Calculated properties

GaCrMo2O8 (space group No. 35); r2SCAN+U; unit cell volume (Z = 2) 254.6 Å³; volume per atom 10.61 Å³
B1 YN; DFT-r2SCAN; volume of the conventional unit cell 117.4 Å³; number of atoms in the cell 8; volume per atom 14.68 Å³
C17H11BCl2F2N2O2 (space group No. 2); r2SCAN+rVV10; unit-cell volume 773.3 Å³; number of atoms in the cell 74
Li3CuMo2O8 (space group No. 166); DFT-PBEsol; volume of the unit cell (hexagonal axes) 447.7 Å³; number of atoms in the cell 42
La7Mo7O30 (space group No. 148); r2SCAN+U; volume of the conventional unit cell (hexagonal axes) 1737 Å³; number of atoms in the cell 132
Tl2PdCl4 (space group No. 123); DFT-r2SCAN; unit cell volume 215.4 Å³; number of formula units Z 1
AgCu (space group No. 221); DFT-PBEsol; conventional cell volume (Z = 1) 28.07 Å³
GaBAs2 (space group No. 160); PET-OMat-S (machine-learned potential); cell volume V (hexagonal axes) 224.1 Å³; number of atoms in the cell 12; volume per atom 18.68 Å³
AlAu3 (space group Pm-3m); DFT-r2SCAN; conventional cell volume (Z = 1) 67.25 Å³; volume per atom 16.81 Å³
La2Al2TeSe3 (space group No. 6); DFT-PBEsol; volume of the conventional unit cell (8 atoms) 197.9 Å³
shandite Ni3Pb2S2; DFT-r2SCAN; cell volume (hexagonal axes) 373.4 Å³; number of atoms in the cell 21
LiCeOSe (space group No. 129); DFT-r2SCAN; conventional cell volume (Z = 2) 148.2 Å³; volume per atom 18.53 Å³
CeZr7O16 (space group P1); DFT-r2SCAN; unit cell volume (24 atoms) 291.8 Å³; volume per atom 12.16 Å³
BiSbTe4 (space group No. 156); DFT-r2SCAN; unit cell volume (Z = 3) 639.4 Å³; volume per atom 35.52 Å³
FeHfTa2O8 (space group No. 3); DFT-PBE; unit cell volume (12 atoms) 143.6 Å³
half-Heusler TiCoAs (space group No. 216); SCAN; volume of the unit cell (Z = 4) 170.7 Å³; volume per atom 14.22 Å³
CuGaTe2 (space group No. 156); PBEsol+D3(BJ); unit cell volume 104.0 Å³; number of formula units Z 1; volume per atom 26.00 Å³
ordered chalcopyrite ZnSnP2; B3LYP; unit cell volume (16 atoms) 380.7 Å³
Mn2NiAl2B2 (space group No. 65); SevenNet-l3i5 (machine-learned potential); volume of the conventional unit cell (14 atoms) 138.9 Å³
Sc2GaAl2N5 (space group R3m); DFT-PBEsol; unit cell volume (hexagonal axes) 364.4 Å³; number of atoms in the cell 30
SrRu2O6 (space group No. 162); N12; unit cell volume (Z = 1) 121.5 Å³
MgNi2Ga (space group P4/mmm); DFT-r2SCAN; unit cell volume (4 atoms) 51.35 Å³; volume per atom 12.84 Å³
Mg3InB (space group Pm-3m); DFT-r2SCAN; conventional cell volume 98.50 Å³; number of atoms in the cell 5
Hf2Si2Ge3C (space group No. 42); DFT-PBE; unit-cell volume (Z = 4) 606.1 Å³; volume per atom 18.94 Å³
Rb2SnBr4Cl2 (space group I4/mmm); HSEsol; volume of the conventional unit cell (18 atoms) 573.8 Å³
Ni8Cu2Au (space group No. 12); PET-OMat-S (machine-learned potential); cell volume V (Z = 2) 255.2 Å³
zinc-blende AlP (space group F-43m); PET-OMAD-S+D3(BJ) (machine-learned potential); volume of the unit cell (Z = 4) 159.7 Å³
V3Cr2Ga3 (space group No. 44); DFT-r2SCAN; cell volume (16 atoms) 226.2 Å³; volume per atom 14.14 Å³
CdHgZn4S6 (space group No. 156); DFT-r2SCAN; volume of the conventional unit cell 257.4 Å³; number of formula units Z 1
TiSe2 (space group No. 194); DFT (LDA); unit cell volume (6 atoms) 122.3 Å³
CaCrO3 (space group No. 2); r2SCAN+U; cell volume (10 atoms) 104.8 Å³
Ca3WO6 (space group No. 148); DFT-HSE06; unit cell volume (hexagonal axes) 838.2 Å³; number of atoms in the cell 60; volume per atom 13.97 Å³